Calculated properties

## orthorhombic Ba$_{2}$Pt (space group Pnma)
r2SCAN+rVV10 results
density: 7.41 g/cc
formation energy with respect to competing phases: 71 meV per atom
atomisation energy per atom: 4.12 eV/atom
D(E$_{F}$): 0.91 per eV per atom